Q: What does DFT (r2SCAN) give for Sr4SnO6 in R-3c (at 600 K)?
A: The κ_L along a in a single 100 nm grain is 1.5 W/m·K, the grain-interior phonon thermal conductivity parallel to b at 100 nm grain size is 1.5 W/m·K and the lattice thermal conductivity along the c axis within a single 100 nm grain is 2.2 W/m·K.

Task: estimate the r²SCAN+rVV10 with HSE06 band edges result for a vertical MoxW1−xSe2 (x = 0.25)/PtSeS heterostructure of monolayers.
Answer: conduction-band offset (top layer minus the bottom layer) 0.905 eV

Task: estimate the r²SCAN+rVV10 result for RbSH in #160.
Answer: electron DOS mass m_de 0.38 mₑ, conduction band effective density of states N_c at room temperature 5.9e+18 cm⁻³, energy distance from the lowest conduction band to the next 2.12 eV, hole mass 1.9 mₑ, density of states effective mass of holes 2.9 mₑ and effective density of states at the valence band edge at room temperature 1.2e+20 cm⁻³

Task: estimate the DFT (r2SCAN) result for Au2GeSe3 in #8.
Answer: formation energy from the elements -0.03 eV/atom

Q: What does DFT (PBEsol) give for Na2RbTeH in #123 (remark: doubtful: two programs disagree under PBEsol)?
A: The lowest zone-center optical phonon frequency (negative if imaginary) is -33.78 1/cm.

Task: estimate the hybrid DFT (HSE06) result for Cr2Co in Fd-3m (-1.5% biaxial strain in the (111) plane, other dimensions held).
Answer: lowest zone-center optical phonon frequency (negative if imaginary) -245.4 1/cm

Q: What does DFT (r2SCAN) give for PbY3C in #221?
A: The percentage of the positive CTE contribution offset by negative-Grüneisen modes at room temperature (r2SCAN) is 0.00 % and the r2SCAN full-QHA average linear CTE at room temperature is 9.6 ppm/K.

Q: What does DFT (r2SCAN) give for the (100) surface of YHfRh2 in P4/mmm (ending in half a plane of Rh over YHf)?
A: The change in distance of the outermost Rh atoms from the slab midplane on relaxation is -0.39 Å.

Task: estimate the DFT (r2SCAN) result for Ni5S8 in #216.
Answer: formation energy from the elements -0.40 eV/atom

Q: What does r²SCAN with spin–orbit coupling give for hole transport in cryolite-type GaNa3F6 (remark: The holes are so heavy that they may hop rather than move in bands, which the calculation assumes)?
A: The Seebeck coefficient (1e+18 cm⁻³ doping, 600 K) is 904 uV/K, the Seebeck coefficient (1e+19 cm⁻³ doping, 600 K) is 706 uV/K, the Seebeck coefficient (1e+20 cm⁻³ doping, 600 K) is 508 uV/K and the Seebeck coefficient (1e+21 cm⁻³ doping, 600 K) is 310 uV/K.

Task: estimate the r²SCAN+rVV10 result for NpY2Cs2Se6 in #12.
Answer: electric field gradient (EFG) V_zz at cesium nuclei -11.4 ×10²¹ V/m², asymmetry parameter η of the Cs EFG tensor 0.06, magnitude of the Cs quadrupole coupling constant 0.945 MHz, highest ν_NQR(Cs) 0.202 MHz, electric field gradient (EFG) V_zz at yttrium nuclei 1.44 ×10²¹ V/m² and asymmetry parameter η of the Y EFG tensor 0.15

Task: estimate the r²SCAN+U result for Ca5MnO6 in C2/m.
Answer: root-mean-square displacement of Ca along one axis at 298 K 0.069 Å, root-mean-square displacement of Mn along one axis at 298 K 0.091 Å and root-mean-square displacement of O along one axis at 298 K 0.078 Å